First-principles data

| Compound | Space group | System | expt. | Method | Remark | Result |
|---|---|---|---|---|---|---|
| Li3PSSe3 | Cm | - | - | HSE06 | - | lowest optical phonon at the zone centre (negative if imaginary) 65.21 cm⁻¹ |
| BaZnO2 (barium zincate) | P3121 | -1.2% uniaxial strain along [0001] | - | PBEsol | - | lowest optical phonon at the zone centre (negative if imaginary) 71.02 cm⁻¹; mean electronic relative permittivity 4.266; long-wavelength refractive index (mean over directions) 2.065; birefringence (extraordinary less ordinary index) 0.007 |
| Ca2MgN2 | C2/m | +1% biaxial strain in the (001) plane | - | r2SCAN | - | lowest optical phonon at the zone centre (negative if imaginary) 143.9 cm⁻¹ |
| IrPd2NiSi4 | Pm | - | - | SevenNet-l3i5 (machine-learned potential) | - | lowest optical phonon at the zone centre (negative if imaginary) 56.57 cm⁻¹ |
| WNi4 | I4/m | +2% uniaxial strain along [100] | - | CHGNet 0.3.0 (machine-learned potential) | - | lowest optical phonon at the zone centre (negative if imaginary) 111.4 cm⁻¹ |
| SiTe2 (silicon ditelluride) | Ibam | -0.75% biaxial strain in the (001) plane | - | vdW-DF-cx | - | lowest optical phonon at the zone centre (negative if imaginary) 48.06 cm⁻¹ |
| TiNbSi2As2 | P4mm | - | - | PBEsol | - | lowest optical phonon at the zone centre (negative if imaginary) 123.4 cm⁻¹; resistivity from phonons at 300 K (in the basal plane) 17.75 μΩ cm; resistivity from phonons at 300 K (along c) 67.67 μΩ cm; electron-phonon coupling constant λ 0.283; electrons' mean free path at 300 K 9.285 nm |
| Ge2ZnS2Te | P3m1 | - | - | r2SCAN | doubtful: it relaxed to a cell whose proportions differ from the given one's by over 8% | lowest optical phonon at the zone centre (negative if imaginary) 21.12 cm⁻¹ |
| In4SSe | C2/m | - | - | r2SCAN+rVV10 | - | lowest optical phonon at the zone centre (negative if imaginary) 38.55 cm⁻¹ |
| Mo2Ti3Mn | R-3m | on the lattice of Ta2Ti3Mn | - | HSE06 | - | lowest optical phonon at the zone centre (negative if imaginary) 47.05 cm⁻¹ |
| Heusler ZrPd2Al | Fm-3m | +3% biaxial strain in the (001) plane, other dimensions held | - | EAM (force field) | - | lowest optical phonon at the zone centre (negative if imaginary) 106.8 cm⁻¹ |
| Cu2NiSiS3Te | Cm | - | - | PBEsol | - | lowest optical phonon at the zone centre (negative if imaginary) 52.77 cm⁻¹ |
| K2PbZrTe4 | P2/m | - | - | PBEsol | - | lowest optical phonon at the zone centre (negative if imaginary) 35.15 cm⁻¹ |
| InGaAlN3 | P3m1 | - | - | PBEsol | - | lowest optical phonon at the zone centre (negative if imaginary) 91.98 cm⁻¹ |
| Zr2Mo2CN | P2/m | - | - | r2SCAN+D3(BJ) | - | lowest optical phonon at the zone centre (negative if imaginary) 115.5 cm⁻¹ |
| Cd2SrS3 | Immm | - | - | r2SCAN | - | lowest optical phonon at the zone centre (negative if imaginary) -36.98 cm⁻¹ |
| AgGaCl3Br | P1 | +2% uniaxial strain along [100], other dimensions held | - | HSE06 | - | lowest optical phonon at the zone centre (negative if imaginary) 23.58 cm⁻¹ |
| RbHS (rubidium hydrosulfide) | P21/m | - | - | r2SCAN+D3(BJ)-ATM | - | lowest optical phonon at the zone centre (negative if imaginary) 35.18 cm⁻¹; mean electronic relative permittivity 2.685; long-wavelength refractive index (mean over directions) 1.639 |
| ScZrN | P-6m2 | - | - | PET-MAD-S 1.6 (machine-learned potential) | - | lowest optical phonon at the zone centre (negative if imaginary) 68.19 cm⁻¹ |
| WCu2Ni | I4/mmm | - | - | PBEsol | - | lowest optical phonon at the zone centre (negative if imaginary) 154.9 cm⁻¹ |
| PbYAgS2Se | Cmcm | - | - | HSE06 | - | lowest optical phonon at the zone centre (negative if imaginary) -39.82 cm⁻¹ |
| Sr3TiAl2O9 | P-3m1 | - | - | SG4 | - | lowest optical phonon at the zone centre (negative if imaginary) 127.4 cm⁻¹ |
| ZrTiGe | P4/nmm | - | - | PBEsol | - | lowest optical phonon at the zone centre (negative if imaginary) 119.8 cm⁻¹; resistivity from phonons at 300 K (in the basal plane) 26.53 μΩ cm; resistivity from phonons at 300 K (along c) 92.10 μΩ cm; electron-phonon coupling constant λ 0.404; electrons' mean free path at 300 K 3.716 nm |
| AcZn2PN4 | I-42m | +2.25% biaxial strain in the (100) plane, other dimensions held | - | PBEsol | - | lowest optical phonon at the zone centre (negative if imaginary) 132.8 cm⁻¹; mean electronic relative permittivity 6.867; long-wavelength refractive index (mean over directions) 2.620 |
| Na2CsNbO4 | I-42m | -3% biaxial strain in the (001) plane, other dimensions held | - | r2SCAN | - | lowest optical phonon at the zone centre (negative if imaginary) 90.03 cm⁻¹; mean electronic relative permittivity 2.918; long-wavelength refractive index (mean over directions) 1.708; birefringence (extraordinary less ordinary index) 0.015 |
| NbOClBr2 | C2 | -2.4% uniaxial strain along [100], other dimensions held | - | HSE06+D3(BJ) | - | lowest optical phonon at the zone centre (negative if imaginary) 44.74 cm⁻¹ |
| ZrPt8 | I4/mmm | on the lattice of WPt8 | - | PBEsol | - | lowest optical phonon at the zone centre (negative if imaginary) 99.99 cm⁻¹ |
| CdHg3Zn4Se8 | P3m1 | - | - | PET-OMat-S+D3(BJ) (machine-learned potential) | - | lowest optical phonon at the zone centre (negative if imaginary) 15.60 cm⁻¹ |
| Cs2SrMg2S4 | C2/m | - | - | PBEsol | - | lowest optical phonon at the zone centre (negative if imaginary) 39.07 cm⁻¹; mean electronic relative permittivity 4.070; long-wavelength refractive index (mean over directions) 2.017 |
| In2Al3As2Sb3 | R3m | -4.5% biaxial strain in the (0001) plane | - | HSE06 | - | lowest optical phonon at the zone centre (negative if imaginary) 34.57 cm⁻¹ |
| LaRu2Si | Cmcm | - | - | PET-MAD-S 1.6 (machine-learned potential) | - | lowest optical phonon at the zone centre (negative if imaginary) 64.38 cm⁻¹ |
| zinc-blende aluminum phosphide | F-43m | +3% shear strain between [110] and [001] | unstrained AlP (F-43m): electronic permittivity = 7.54; unstrained AlP (zincblende, F-43m): refractive index = 3 (at 500 nm) | r2SCAN | - | lowest optical phonon at the zone centre (negative if imaginary) 434.7 cm⁻¹; mean electronic relative permittivity 7.337; long-wavelength refractive index (mean over directions) 2.709 |